Formula & Space group & Case & Functional & Result & expt. \\
\hline
Ba$_{4}$AuIn & C2/c & - & r²SCAN & energy above hull (E$_{hull}$) 55 meV/atom; cohesive energy (E$_{coh}$) 2.78 eV/atom; DOS at the Fermi level 0.91 per eV per atom; bare linear specific-heat coefficient γ$_{b}$ 12.84 mJ/(mol K²); crystal density 5.24 g/cm³; E$_{form}$ (SOC) -0.457 eV/atom & - \\
La$_{2}$Ag$_{4}$Ga$_{3}$Al & P$\bar{4}$m2 & - & r²SCAN & energy above hull (E$_{hull}$) 60 meV/atom; cohesive energy (E$_{coh}$) 3.56 eV/atom; DOS at the Fermi level 0.60 per eV per atom; bare linear specific-heat coefficient γ$_{b}$ 14.1 mJ/(mol K²); crystal density 7.42 g/cm³ & - \\
ZrTa$_{2}$Fe$_{3}$ (1 1 0) & P4/mmm & 8.6 Å slab & PBEsol+DMFT & electronic heat capacity coefficient 23.370 mJ/(mol K²) & - \\
MgTi2C & R3m & (11-20) surface, 6.1 Å film & PBEsol+DMFT & electronic heat capacity coefficient 7.832 mJ/(mol K²) & - \\
Ti6CoSe2 & P-62m & (10-10) surface, 11.9 Å film & PBEsol+DMFT & electronic heat capacity coefficient 47.151 mJ/(mol K²) & - \\
Ti$_{2}$AlB$_{6}$ & P6/mmm & - & r²SCAN & energy above hull (E$_{hull}$) 36 meV/atom; cohesive energy (E$_{coh}$) 6.30 eV/atom; DOS at the Fermi level 0.19 per eV per atom; bare linear specific-heat coefficient γ$_{b}$ 4.05 mJ/(mol K²); crystal density 4.10 g/cm³ & - \\
Y$_{6}$GaS$_{4}$ & Cmcm & - & r²SCAN & energy above hull (E$_{hull}$) 0.0 meV/atom; cohesive energy (E$_{coh}$) 5.40 eV/atom; DOS at the Fermi level 0.49 per eV per atom; bare linear specific-heat coefficient γ$_{b}$ 12.6 mJ/(mol K²); crystal density 4.81 g/cm³ & - \\
Ti$_{5}$Si$_{3}$ & P6$_{3}$/mcm & - & r²SCAN & heat capacity at constant volume (50 K) 16.8 J/(mol K); heat capacity at constant volume (100 K) 74.4 J/(mol K); heat capacity at constant volume (200 K) 146.4 J/(mol K); heat capacity at constant volume (298 K) 172.0 J/(mol K); heat capacity at constant volume (600 K) 192.0 J/(mol K); heat capacity at constant volume (1000 K) 196.8 J/(mol K) & heat capacity = 187 J/(mol K) (298.15 K) \\
La$_{2}$Pd$_{2}$Ge & C2/c & - & r²SCAN & energy above hull (E$_{hull}$) 41 meV/atom; cohesive energy (E$_{coh}$) 4.90 eV/atom; DOS at the Fermi level 0.24 per eV per atom; bare linear specific-heat coefficient γ$_{b}$ 2.85 mJ/(mol K²); crystal density 8.27 g/cm³ & - \\
NiIr$_{3}$O$_{6}$ & P2/m & - & r²SCAN & energy above hull (E$_{hull}$) 147 meV/atom; cohesive energy (E$_{coh}$) 5.10 eV/atom; DOS at the Fermi level 0.29 per eV per atom; bare linear specific-heat coefficient γ$_{b}$ 6.9 mJ/(mol K²); crystal density 11.07 g/cm³; E$_{form}$ (SOC) -0.822 eV/atom & - \\
RuCu$_{3}$Ni$_{2}$ & P3m1 & - & PBEsol+DMFT & electronic heat capacity coefficient 40.344 mJ/(mol K²) & - \\
BaAg2F8 & I-4 & - & r²SCAN & S$_{vib}$(50 K) 55 J/(mol K); S$_{vib}$(100 K) 131 J/(mol K); S$_{vib}$(200 K) 251 J/(mol K); S$_{vib}$(298 K) 340 J/(mol K); S$_{vib}$(600 K) 515 J/(mol K); S$_{vib}$(1000 K) 651 J/(mol K) & - \\
cubic Ca$_{2}$Si & - & - & r²SCAN & S$_{vib}$(50 K) 6.6 J/(mol K); S$_{vib}$(100 K) 28.2 J/(mol K); S$_{vib}$(200 K) 67.2 J/(mol K); S$_{vib}$(298 K) 94.2 J/(mol K); S$_{vib}$(600 K) 144.9 J/(mol K); S$_{vib}$(1000 K) 182.7 J/(mol K) & - \\
SrTi(PO$_{4}$)$_{2}$ & C2/c & - & r²SCAN & S$_{vib}$(50 K) 13 J/(mol K); S$_{vib}$(100 K) 50 J/(mol K); S$_{vib}$(200 K) 132 J/(mol K); S$_{vib}$(298 K) 202 J/(mol K); S$_{vib}$(600 K) 364 J/(mol K); S$_{vib}$(1000 K) 503 J/(mol K) & - \\
Ag$_{7}$Al$_{3}$ & Pm & - & r²SCAN & energy above hull (E$_{hull}$) 39 meV/atom; cohesive energy (E$_{coh}$) 3.11 eV/atom; DOS at the Fermi level 0.25 per eV per atom; bare linear specific-heat coefficient γ$_{b}$ 5.9 mJ/(mol K²); crystal density 8.35 g/cm³ & - \\
Cu$_{2}$NiSn & P4/mmm & ε_[110] = -4.5%, uniaxial & PBEsol+DMFT & electronic heat capacity coefficient 4.096 mJ/(mol K²) & - \\
CoSi & Immm & +3.38% shear strain between [010] and [001] & PBEsol+DMFT & electronic heat capacity coefficient 3.992 mJ/(mol K²) & unstrained CoSi (P213): Sommerfeld coefficient = 1.3 mJ/(mol K²) \\
SrB$_{4}$O$_{7}$ & Pmn2$_{1}$ & - & r²SCAN & heat capacity at constant volume (50 K) 13 J/(mol K); heat capacity at constant volume (100 K) 42 J/(mol K); heat capacity at constant volume (200 K) 101 J/(mol K); heat capacity at constant volume (298 K) 152 J/(mol K); heat capacity at constant volume (600 K) 240 J/(mol K); heat capacity at constant volume (1000 K) 275 J/(mol K) & - \\
NbMnPd$_{6}$ & P4/mmm & - & r²SCAN & energy above hull (E$_{hull}$) 0.0 meV/atom; cohesive energy (E$_{coh}$) 4.73 eV/atom; DOS at the Fermi level 0.27 per eV per atom; bare linear specific-heat coefficient γ$_{b}$ 5.04 mJ/(mol K²); crystal density 10.83 g/cm³ & - \\
Rb$_{2}$Co$_{3}$AcF$_{12}$ & R$\bar{3}$ & - & r2SCAN+U & energy above hull (E$_{hull}$) 54 meV/atom; DOS at the Fermi level 0.29 per eV per atom; bare linear specific-heat coefficient γ$_{b}$ 12.4 mJ/(mol K²); crystal density 4.79 g/cm³; E$_{form}$ (SOC) -2.949 eV/atom & - \\
HfMgTi2Sb2 & I4mm & - & PBEsol+DMFT & electronic heat capacity coefficient 12.666 mJ/(mol K²) & - \\
AgZn$_{2}$GaSe$_{4}$ & Pm & - & r²SCAN & S$_{vib}$(50 K) 53.6 J/(mol K); S$_{vib}$(100 K) 128.0 J/(mol K); S$_{vib}$(200 K) 240.8 J/(mol K); S$_{vib}$(298 K) 315.2 J/(mol K); S$_{vib}$(600 K) 450.4 J/(mol K); S$_{vib}$(1000 K) 552.0 J/(mol K) & - \\
BaNi$_{2}$Zn$_{9}$ & I4$_{1}$/amd & - & r²SCAN & energy above hull (E$_{hull}$) 25 meV/atom; cohesive energy (E$_{coh}$) 2.27 eV/atom; DOS at the Fermi level 0.56 per eV per atom; bare linear specific-heat coefficient γ$_{b}$ 15.8 mJ/(mol K²); crystal density 7.39 g/cm³ & - \\
CdZn3Te4 & P-43m & - & r2SCAN+rVV10 & heat capacity at constant volume (50 K) 88.8 J/(mol K); heat capacity at constant volume (100 K) 152.0 J/(mol K); heat capacity at constant volume (200 K) 185.6 J/(mol K); heat capacity at constant volume (298 K) 192.8 J/(mol K); heat capacity at constant volume (600 K) 197.6 J/(mol K); heat capacity at constant volume (1000 K) 199.2 J/(mol K) & - \\